Computed values

| Formula | Space group | Functional | Result |
|---|---|---|---|
| ZnNiCe | P-62m, hexagonal | PBEsol | unit cell volume (Z = 3) 156.9 Å³; volume per atom 17.43 Å³ |
| Al10Ni9Ca | P3m1, trigonal | r2SCAN | unit-cell volume (20 atoms) 267.6 Å³ |
| AgC2N3 | Cmcm | SevenNet-0+D3(BJ) (machine-learned potential) | volume of the unit cell 341.1 Å³; number of atoms in the cell 24 |
| Ir2ZnB | Cmcm | r2SCAN | unit cell volume (16 atoms) 194.7 Å³ |
| rhombohedral KNbO3 | R3m | PET-OMat-S (machine-learned potential) | volume of the conventional unit cell (hexagonal axes) 205.4 Å³; number of formula units Z 3 |
| TiTlCsCl5Br | Imm2, orthorhombic | PBEsol | cell volume 511.8 Å³; number of atoms in the cell 18; volume per atom 28.44 Å³ |
| Ga4AsSb3 | Cmmm, orthorhombic | r2SCAN | unit-cell volume 354.5 Å³; number of atoms in the cell 16 |
| Cu2ScAlS4 | I-42m | PET-OMat-S (machine-learned potential) | cell volume V (Z = 2) 317.6 Å³ |
| Cs2CaSe2 | Ibam | PET-OMAD-S (machine-learned potential) | conventional cell volume 810.2 Å³; number of atoms in the cell 20 |
| P2S3 | Pnma | PET-OMat-S+D3(BJ) (machine-learned potential) | unit cell volume 393.2 Å³; number of formula units Z 4; volume per atom 19.66 Å³ |
| Zn2Cu4VSc | P4/mmm, tetragonal | r2SCAN | cell volume 107.8 Å³; number of formula units Z 1 |
| CrB-type NiB | - | SCAN | cell volume V (8 atoms) 62.76 Å³ |